LaPtIn3 (I4mm), -2% biaxial strain in the (001) plane; r2SCAN; lattice constant a 4.435 Å; lattice constant c 12.46 Å; density 9.193 g/cm³; mean distance to the nearest neighbour 2.823 Å; shortest distance from In to its first shell of neighbours 2.623 Å; longest distance from In to its first shell of neighbours 3.136 Å
Ca2RuAl3 (P63/mmc, #194); r2SCAN; states at the Fermi level 0.62 per eV per atom
BaV4O9(1 0 -1) surface (P2/c, #13), O-terminated, with O beneath; r2SCAN+U; calculated gap at face 1.13 eV
Co3RuPtNi3 (Fmmm, #69); r2SCAN; density 11.31 g/cm³; mean distance to the nearest neighbour 2.535 Å; lattice constant a 7.102 Å; lattice constant b 7.364 Å; lattice constant c 14.57 Å; mean distance from the Ru site to its 12 nearest neighbours 2.563 Å
Tl2SrMgF6 (C2/m); r2SCAN; mean Bader basin volume (Tl) 27.7 Å³; mean Bader basin volume (Sr) 16.0 Å³; mean Bader basin volume (Mg) 4.5 Å³; mean Bader basin volume (F) 14.9 Å³
Be3SiAs2Se2 (Pmc21, #26); r2SCAN; lattice thermal conductivity in its best direction at 300 K by the Boltzmann equation in r2SCAN 78.16 W/(m K)
Cu3TaNbO8 (P1, #1); r2SCAN; sizes of spin moments (with spin-orbit coupling, Cu) 0.67 μB
PtCuPS2 (Cmc21); r2SCAN-L; volume 16.8 Å³ per atom
CuPdF5 (C2/c, #15); r2SCAN+rVV10; site moments (Cu) 0.88 μB; site moments (Pd) 0.48 μB
TiTa3Nb2 (Cmmm, #65); r2SCAN; bulk modulus 169 GPa
Ag(111) on BiOCl(001) (matlockite structure); r2SCAN+rVV10; spacing 2.83 Å
SrAuIn2 (Cmcm, #63); r2SCAN; electrons per atom (filled shells, Au 5d) 9.6; band centre from the Fermi level (filled shells, Au 5d) -4.95 eV; electrons per atom (filled shells, In 5s) 1.3; band centre from the Fermi level (filled shells, In 5s) -5.52 eV; electrons per atom (filled shells, In 5p) 2.4; band centre from the Fermi level (filled shells, In 5p) -2.64 eV
K2Tl2CrCl6 (C2/m, #12); r2SCAN+U+rVV10; effective density of valence states at 300 K 8.5e+20 per cm³; distance to the next valence band of its spin 0.68 eV; distance to the valence top of the other spin 1.64 eV
YIrP (P213, #198); r2SCAN; states at the Fermi level per eV per atom of its element (Y 4d) 0.22; states at the Fermi level per eV per atom of its element (Ir 5d) 0.16; states at the Fermi level per eV per atom of its element (P 3p) 0.081
RbPuSnCl6 (P312, #149); HSE06; calculated band gap 3.44 eV
CaCdSbI (R-3m, #166); r2SCAN+rVV10; nearest neighbours (Cd–Sb) 2.86 Å; nearest neighbours (Ca–I) 3.15 Å
cubic TaN(100) contact to rhombohedral Al2O3(01-12); r2SCAN+rVV10 with HSE06 band edges (remark: this method failed a lab check: a barrier's change between two metals on one substrate); electron barrier 3.72 eV; hole barrier 4.47 eV
TlAgThSe3 (Cmcm, #63); HSE06; calculated band gap 2.28 eV
RbK5P2 (P3m1), +1.5% biaxial strain in the (0001) plane, other dimensions held; Hartree-Fock; energy relative to the unstrained cell 1.967 meV/atom; mean in-plane stress, positive in tension 0.510 GPa
molybdenum ditelluride (P-6m2, #187), missing tellurium atom, on the 2g position, fractional coordinates 0, 0, 0.4; r2SCAN+rVV10 with HSE06 band edges; unpaired electrons (charge 0) 0.00; unpaired electrons (charge -1) 1; unpaired electrons (charge -2) 0.00
Zr2Sn2S5Se2Te (P3m1), 2 + 2 superlattice; HSE06+D3(BJ); calculated band gap 0.00 eV
Y6RuI10(0 1 0) surface (P-1, #2), I-terminated, with I and YI beneath, from the bulk band edges; r2SCAN+rVV10; surface ionization energy 4.07 eV
ScRh3C (Pm-3m), holes; HSE06 + SOC; Seebeck coefficient at 900 K (doping 1e+18 per cm³) 62 μV/K; Seebeck coefficient at 900 K (doping 1e+19 per cm³) 66 μV/K; Seebeck coefficient at 900 K (doping 1e+20 per cm³) 97 μV/K; Seebeck coefficient at 900 K (doping 1e+21 per cm³) 133 μV/K
BeZnSn2As4(1 0 1) surface (I-42m, #121), terminated by a half-occupied layer of Zn, with As beneath, from the bulk band edges; r2SCAN; surface electron affinity 4.44 eV